Simulation summary

1. Zr8C2N (space group No. 12): r²SCAN Zr 4d orbital occupancy per atom 2.9, barycentre of the filled part of the Zr 4d band referenced to the Fermi energy -1.55 eV, C 2p orbital occupancy per atom 3.3, barycentre of the filled part of the C 2p band referenced to the Fermi energy -2.72 eV, N 2p orbital occupancy per atom 4.1, barycentre of the filled part of the N 2p band referenced to the Fermi energy -4.50 eV
2. SnCsI3 (space group No. 62): r2SCAN+rVV10, corrected for spin-orbit coupling (remark: it relaxed far from the starting structure) formation energy from the elements -1.0 eV per atom
3. BiRu6La12 (space group No. 204): r²SCAN formation energy from the elements -0.3 eV per atom
4. SnZnCoRh (space group No. 216), (110) surface, d_slab = 8.6 Å: r²SCAN (remark: doubtful: it includes the strain energy of another functional's geometry) γ_surf 1.2 J m⁻²
5. HfSe (space group No. 187): r²SCAN electronic DOS in a window of about ±0.2 eV centered on the Fermi energy 0.072 states/eV per atom
6. PtNiSi2 (space group No. 31): PBEsol+DMFT long-time d-shell moment in the paramagnet (maximum over sites) 0.037 μ_B, largest instantaneous d-shell moment m_inst 0.981 μ_B, quasiparticle mass enhancement 1.082
7. telluronevskite (Bi3TeSe2) (space group No. 164): HSE06 V/N 33 A^3/atom
8. FeSr2N2 (space group No. 12): r²SCAN V/N 18 A^3/atom
9. MoRaF6 (space group No. 166), (11-20) biaxial strain, ε_∥ = +2%, ε_⊥ = 0: r²SCAN largest on-site spin moment 1.708 μ_B, average in-plane stress (tensile positive) 2.023 GPa
10. Np2ScRb3S6 (space group No. 12): r2SCAN+rVV10 shifted to the HSE06 gap calculated optical absorption onset relative to E_g 0.29 eV, direct absorption onset at α = 10 μm⁻¹ 1.85 eV, absorption coefficient at 589 nm from direct transitions 17 per μm, maximum theoretical PV efficiency for a 0.5-micrometer-thick absorber (direct absorption only) 23.1 %
11. AlInHf2 (space group No. 123): r²SCAN shear elastic modulus 60.6 GPa, Young's modulus E 154 GPa, Poisson's coefficient ν 0.27, volumetric mass density 10.4 g/cm3, bulk modulus 111 GPa, Ranganathan–Ostoja-Starzewski anisotropy index 0.59
12. Ag3InP2O8 (space group No. 12), neutral V_O, O-rich chemical potentials, position 4i, (x, y, z) = (0.24, 0, 0.11): r²SCAN (remark: Another defect let the crystal relax to a form that is 3 meV per atom lower, so the crystal is unstable at 0 K) defect formation energy without geometry optimisation 4.43 eV, change in net magnetisation 0.0 μ_B
13. PtSiSb (space group No. 61), O_Sb: r2SCAN with HSE06 band edges number of unpaired spins in charge state 0 1, number of unpaired spins in charge state -1 0.00
14. C28H34N8O8S2 (space group P-1): r2SCAN+rVV10 electric field gradient V_zz at S -1.60 ×10²¹ V/m², EFG asymmetry (S) 0.33, S quadrupolar coupling constant C_Q (absolute value) 2.68 MHz, position of the highest-frequency peak in the sulfur NQR spectrum 1.37 MHz
15. Nb2Ru (space group I4/mmm): HSEsol frequency of the lowest Γ-point optical mode (negative values denote imaginary frequencies) 161.6 cm^-1
16. Li8Ca2AsP3 (space group No. 6): PET-OMat-S (machine-learned potential) formation energy from the elements -0.9 eV per atom